According to r2SCAN, SnNi₂O₄ (Fd-3m, cubic) (remark: other calculations of this phase find no net moment) has a magnetic moment of 4.00 μB/formula unit.